Zr6RhAu in Pm-3; r2SCAN; nearest neighbours (Zr–Zr) 2.70 Å; nearest neighbours (Zr–Rh) 3.05 Å; nearest neighbours (Zr–Au) 3.06 Å
Mg3Ga8Al3 in Immm; r2SCAN; nearest neighbours (Ga–Ga) 2.53 Å; nearest neighbours (Ga–Al) 2.67 Å; nearest neighbours (Mg–Ga) 3.01 Å